- rhombohedral As₂Fe₃HfTi in R3m, No. 160: MACE-MPA-0 (machine-learned potential) volume of the unit cell (hexagonal axes) 286.9 Å³, number of formula units Z 3
- rocksalt CTi: revPBE volume of the conventional unit cell (Z = 4) 82.22 Å³, volume per atom 10.28 Å³
- LaNiSi in I41md: PET-OMat-S (machine-learned potential) unit cell volume 244.5 Å³, number of atoms in the cell 12
- rhombohedral Ce₃S₈Tl₄Y in R3̄m, No. 166: r2SCAN+rVV10 unit cell volume (hexagonal axes, 48 atoms) 1322 Å³
- orthorhombic AgC₂LaO₆ in Pmc2₁, No. 26: r2SCAN+rVV10 volume of the conventional unit cell 243.4 Å³, number of atoms in the cell 20
- tetragonal Pd₅Sc₄Y in P4/mmm, No. 123: DFT (r2SCAN) unit cell volume 185.6 Å³, number of formula units Z 1
- trigonal AlAs₂Ga in P3m1, No. 156: PET-MAD-S 1.6 (machine-learned potential) volume of the conventional unit cell 91.57 Å³, number of formula units Z 1
- monoclinic Zn₅(NO₃)₂(OH)₈·2H₂O in C2/m, No. 12: r2SCAN+rVV10 unit-cell volume 655.2 Å³, number of atoms in the cell 70
- hexagonal CCoN₂ in P6₃/mmc, No. 194: optPBE-vdW cell volume 72.82 Å³, number of atoms in the cell 8, volume per atom 9.102 Å³
- NbSnSe4 in C2/m: r2SCAN+D3(BJ) volume of the conventional unit cell (12 atoms) 296.8 Å³, volume per atom 24.73 Å³
- tetragonal Cd₃Mg₃Sn₂Zn₄ in I4/mmm, No. 139: PET-OMAD-S (machine-learned potential) conventional cell volume 465.8 Å³, number of formula units Z 2
- triclinic La₂MgO₁₂Sr₂Ti₃ in P1, No. 1: DFT (r2SCAN) unit cell volume 241.0 Å³, number of atoms in the cell 20
- AlB2-type B₂Hf in P6/mmm, No. 191: DFT-PBEsol volume of the conventional unit cell 29.28 Å³, number of formula units Z 1
- Hf2Si2PI in P4mm: PET-OMat-S (machine-learned potential) unit cell volume (6 atoms) 116.8 Å³
- monoclinic AuCa₄Cu₃Ga₂ in Cm, No. 8: r2SCAN+D4+SOC volume of the unit cell (20 atoms) 416.1 Å³
- monoclinic Cs₄Cu₅F₂₄Hf₂Zn in C2/m, No. 12: r2SCAN+U unit cell volume (72 atoms) 1210 Å³, volume per atom 16.80 Å³
- VWGe in P4/nmm: DFT-PBEsol unit-cell volume (Z = 2) 90.38 Å³
- cubic GaMgRhZn in F4̄3m, No. 216: PET-OMAD-S (machine-learned potential) unit-cell volume (Z = 4) 231.2 Å³
- monoclinic Cl₆Rb₂W in C2/m, No. 12: r2SCAN+U+rVV10 unit cell volume (Z = 2) 489.2 Å³, volume per atom 27.18 Å³
- trigonal Ag₂CsO₈P₂Sc in P3̄m1, No. 164: HSE12 unit cell volume (14 atoms) 194.2 Å³
- trigonal AsBr₉Cs₃Sb in P3m1, No. 156: PBE+D3(BJ) conventional cell volume 504.3 Å³, number of atoms in the cell 14
- monoclinic OsPS in P2₁/c, No. 14: DFT (r2SCAN) cell volume 182.3 Å³, number of formula units Z 4
- triclinic AlCa₂CrF₁₀ in P1̄, No. 2: SevenNet-0+D3(BJ) (machine-learned potential) cell volume V (Z = 1) 194.4 Å³
- hexagonal AlCu₆Mg in P6̄m2, No. 187: DFT (r2SCAN) unit-cell volume 99.51 Å³, number of formula units Z 1, volume per atom 12.44 Å³